First-principles data

formula  space group  experimental value  theory  remark  result
Dy(10-11) (P63/mmc) on a CaF2(111) (Fm-3m) substrate  -  -  r2SCAN+rVV10  this method failed a lab check: work of separation  work of separation 0.871 J/m²
NaEr(SO4)2  P21/m  -  r2SCAN shifted to the HSE06 gap  -  nb(589 nm) 1.61; n (λ = 589 nm, E at 32° to a) 1.62; n (λ = 589 nm, E at 40° to c) 1.67
Si0.66Al0.34O1.073N0.505 glass  -  -  a learned potential  -  ρ 2.703 g/cm³; number density 80.773 atoms/nm³; cation coordination number (average) 4.086
Sc4GeBiSe2  P2/m  -  DFT-r2SCAN  -  real part of the dielectric constant at a wavelength of 633 nm 7.1; imaginary dielectric function ε2(633 nm) 14
scandium magnesium gold silicide ScMgAu2Si2  P-6m2  -  DFT-r2SCAN  -  G 59.3 GPa; Young's modulus E 151 GPa; Poisson ratio (ν) 0.27; mass density 8.22 g/cm³; bulk modulus of elasticity 108 GPa; elastic anisotropy (universal index) 0.14
Fe3(SO4)2(OH)5·2H2O  P1  -  r2SCAN+U+rVV10  -  elastic modulus c11 100 GPa; elastic modulus c12 28.8 GPa; elastic modulus c13 28.8 GPa; elastic modulus c22 118 GPa; elastic modulus c23 28.2 GPa; elastic modulus c33 110 GPa
Hf-Nb-Mo compound HfNbMo2  P4/mmm  -  DFT-r2SCAN  -  optical reflectivity R at 450 nm 49 %; optical reflectivity R at 550 nm 51 %; optical reflectivity R at 633 nm 56 %; optical reflectivity R at 650 nm 59 %
calcium scandium zirconium oxide CaSc2ZrO6  R3  -  DFT-r2SCAN  -  hydrostatic pressure coefficient of the energy gap 15.7 meV/GPa; computed volume deformation potential of the band gap aV -2.50 eV; computed derivative of the smallest direct gap with respect to ln V -2.64 eV; bulk modulus of elasticity 159 GPa
lead titanium oxide PbTiO3  R3m  PbTiO3 (tetragonal perovskite, P4mm): static permittivity 200 (298 K)  r2SCANh  -  εs 184.4
actinium chromium osmium oxide AcCrOsO6  P312  -  r2SCAN+U  -  Os 5d PDOS per atom integrated over occupied states 5.1; normalized first moment of the occupied Os 5d projected density of states about EF -5.30 eV; O 2p PDOS per atom integrated over occupied states 4.8; normalized first moment of the occupied O 2p projected density of states about EF -4.08 eV
bismuth titanium oxide Bi3TiO7  C2221  -  DFT-r2SCAN  -  bulk modulus of elasticity 122 GPa
hafnium palladium telluride Hf6PdTe2  P-62m  -  DFT-r2SCAN  -  D(EF) 0.47 per eV per atom
CsInSb3As  P1  -  DFT-HSE06  -  computed bandgap energy 1.63 eV
Ag-Ga-Al compound Ag2Ga3Al  C2/m  -  DFT-r2SCAN  -  CIELAB lightness L* 90; a* coordinate in CIELAB color space -1; b* (CIELAB color) 1; C*ab 1
Al2SiSe  I-42d  -  DFT-r2SCAN  -  mean onsite force constant of the aluminum atoms 140 N/m; mean onsite force constant of the silicon atoms 191 N/m; mean onsite force constant of the selenium atoms 119 N/m
Sr2MgHfS5  Cmc21  -  DFT-r2SCAN  -  Hf 5d PDOS per atom integrated over occupied states 2.5; S 3p PDOS per atom integrated over occupied states 5.2; normalized first moment of the occupied S 3p projected density of states about the VBM -1.85 eV